{"compound": "Zn2HgTe3", "space_group": "I212121", "method": "HSE", "unit-cell volume (24 atoms) [Å³]": 667.5}
{"compound": "MgSnO3 (magnesium metastannate)", "space_group": "Pm-3m, #221", "method": "r²SCAN", "volume of the conventional unit cell (Z = 1) [Å³]": 63.15}
{"compound": "HfTa3Te6", "space_group": "Cm", "method": "r2SCAN+rVV10", "unit cell volume (Z = 2) [Å³]": 546.2}
{"compound": "BaCaMn4As4", "space_group": "Pm", "method": "PET-OMat-S (machine-learned potential)", "unit cell volume [Å³]": 203.2, "number of formula units Z": 1, "volume per atom [Å³]": 20.32}
{"compound": "LaScO3 (lanthanum scandium oxide)", "space_group": "I4/mcm, #140", "method": "MACE-MPA-0 (machine-learned potential)", "unit cell volume (Z = 4) [Å³]": 267.8, "volume per atom [Å³]": 13.39}
{"compound": "InYTe2", "space_group": "Cccm, #66", "method": "MACE-MPA-0 (machine-learned potential)", "unit-cell volume (16 atoms) [Å³]": 506.2}
{"compound": "TiMo8", "space_group": "I4/mmm, #139", "method": "SG4", "cell volume V (Z = 2) [Å³]": 276.3}
{"compound": "MgBe4S2Se3", "space_group": "Imm2, #44", "method": "rVV10", "conventional cell volume [Å³]": 359.4, "number of atoms in the cell": 20}
{"compound": "SnGe", "space_group": "P3m1, #156", "method": "BLYP", "unit cell volume [Å³]": 197.8, "number of formula units Z": 3, "volume per atom [Å³]": 32.96}
{"compound": "GaSc2N3", "space_group": "P-3m1", "method": "PET-OMAD-S (machine-learned potential)", "conventional cell volume (Z = 1) [Å³]": 63.33}
{"compound": "TiPdIn", "space_group": "Cmcm", "method": "MACE-MPA-0 (machine-learned potential)", "volume of the conventional unit cell [Å³]": 209.7, "number of formula units Z": 4}
{"compound": "Mg2SnPBr3", "space_group": "P4/mmm, #123", "method": "GGA-PBEsol", "unit cell volume [Å³]": 175.7, "number of atoms in the cell": 7}
{"compound": "C5H8Te3", "space_group": "C2/c, #15", "method": "r2SCAN+rVV10", "unit-cell volume [Å³]": 958.2, "number of atoms in the cell": 64}
{"compound": "Zn2SSe", "space_group": "R-3m, #166", "method": "vdW-DF", "unit cell volume (hexagonal axes) [Å³]": 227.7, "number of formula units Z": 3}
{"compound": "Ru3SnC", "space_group": "Pm-3m, #221", "method": "optB86b-vdW", "unit cell volume (5 atoms) [Å³]": 67.61}
{"compound": "InNbO4", "space_group": "P2/c", "method": "HSE", "unit cell volume (12 atoms) [Å³]": 144.1}
{"compound": "orthorhombic zirconium(IV) molybdate", "method": "r²SCAN", "unit cell volume (Z = 2) [Å³]": 398.8, "volume per atom [Å³]": 18.13}
{"compound": "tondiite (Cu3Mg(OH)6Cl2)", "method": "r2SCAN+U", "conventional cell volume (hexagonal axes, Z = 3) [Å³]": 564.8}
{"compound": "Mo5Al22", "space_group": "Fdd2, #43", "method": "r²SCAN", "unit cell volume [Å³]": 3279, "number of formula units Z": 8}
{"compound": "YInGa2O6", "space_group": "R3, #146", "method": "MACE-MPA-0 (machine-learned potential)", "volume of the conventional unit cell (hexagonal axes) [Å³]": 359.3, "number of atoms in the cell": 30}
{"compound": "C4H5NO4S", "space_group": "P-1", "method": "DFT-LDA", "unit-cell volume (Z = 2) [Å³]": 274.5}
{"compound": "LaBeO(BO3)", "space_group": "P3, #143", "method": "r²SCAN", "conventional cell volume [Å³]": 75.88, "number of atoms in the cell": 7, "volume per atom [Å³]": 10.84}
{"compound": "TbPO4", "space_group": "I41/amd", "method": "r²SCAN", "volume of the unit cell (24 atoms) [Å³]": 289.7}
{"compound": "CsCa2InBr6", "space_group": "R3", "method": "r2SCAN+rVV10", "conventional cell volume (hexagonal axes) [Å³]": 1057, "number of atoms in the cell": 30}